First-principles data

Within hybrid DFT (HSE06), SrAgSn3 in I4mm, No. 107 is found to have a cell volume V (10 atoms) of 282.8 Å³ and a volume per atom of 28.28 Å³.
Within DFT (PBEsol), InGaAlSb3 in P3m1, No. 156 is found to have a cell volume V of 185.0 Å³ and a number of formula units Z of 1.
NaLiMn4O8 in Pmmn, No. 59 was studied in PBE+U, where its cell volume V equals 337.7 Å³ and its number of atoms in the cell equals 28.
Within MS-PBEl, Hf3Co2Cu in P4/mmm, No. 123 is found to have a cell volume V of 93.61 Å³, a number of formula units Z of 1 and a volume per atom of 15.60 Å³.
Within DFT (r2SCAN), SnVO(PO4) in P-1, No. 2 is found to have a cell volume V of 201.9 Å³ and a number of atoms in the cell of 16.
Within MACE-MPA-0 (machine-learned potential), AlIn2B3N6 in Cm, No. 8 is found to have a cell volume V (Z = 2) of 268.2 Å³.
Within mBEEF, Ga4NAs3 in Amm2, No. 38 is found to have a cell volume V of 317.5 Å³, a number of atoms in the cell of 16 and a volume per atom of 19.84 Å³.
Within r²SCAN+U, CrNbMo2O10 in Pmc21, No. 26 is found to have a cell volume V of 476.0 Å³ and a number of formula units Z of 2.
Within DFT (r2SCAN), InAlPAs in Pmm2 is found to have a cell volume V of 96.61 Å³ and a number of formula units Z of 1.
ZnIrBr6 in P-3 was studied in PET-OMAD-S (machine-learned potential), where its cell volume V equals 612.1 Å³, its number of atoms in the cell equals 24 and its volume per atom equals 25.50 Å³.
Within r²SCAN+U, Cs2InPu3O12 in C2/m, No. 12 is found to have a cell volume V of 658.1 Å³, a number of formula units Z of 2 and a volume per atom of 18.28 Å³.
Heusler TiPd2Sn was studied in DFT (r2SCAN), where its cell volume V equals 264.4 Å³ and its number of formula units Z equals 4.
TaMo in Fd-3m, No. 227 was studied in DFT (r2SCAN), where its cell volume V equals 266.4 Å³ and its number of atoms in the cell equals 16.
Within DFT (PBEsol), Ca2HgTeO6 in P-1, No. 2 is found to have a cell volume V (Z = 2) of 271.2 Å³ and a volume per atom of 13.56 Å³.
Zr3O in Cmmm, No. 65 was studied in DFT (r2SCAN), where its cell volume V equals 142.2 Å³ and its number of atoms in the cell equals 8.
Within r²SCAN+U, Mn6Ti5Ge7O30 in P-1, No. 2 is found to have a cell volume V of 575.0 Å³, a number of atoms in the cell of 48 and a volume per atom of 11.98 Å³.
MgIn2Ru3Co6C3 in C2/m, No. 12 was studied in PET-OMat-S (machine-learned potential), where its cell volume V (Z = 2) equals 360.4 Å³.
Within HSEsol+SOC, TiMo2Al2 in P4/mbm, No. 127 is found to have a cell volume V of 150.0 Å³ and a number of atoms in the cell of 10.
Within DFT (r2SCAN), Li3CrH2O2 in Cmmm, No. 65 is found to have a cell volume V of 127.8 Å³ and a number of formula units Z of 2.
nitratine (NaNO3) in R-3c was studied in DFT (PBEsol), where its cell volume V (hexagonal axes, 30 atoms) equals 375.2 Å³.
Within DFT (r2SCAN), CaBeC in P-6m2, No. 187 is found to have a cell volume V (3 atoms) of 37.02 Å³.
Al4Ru2CoCu in Amm2, No. 38 was studied in DFT (r2SCAN), where its cell volume V (16 atoms) equals 204.0 Å³.
Pb2ErSbO6 in Fm-3m, No. 225 was studied in MACE-MPA-0 (machine-learned potential), where its cell volume V equals 587.1 Å³ and its number of atoms in the cell equals 40.
MnAu2 in I4/mmm was studied in DFT (LDA), where its cell volume V (Z = 2) equals 93.03 Å³ and its volume per atom equals 15.51 Å³.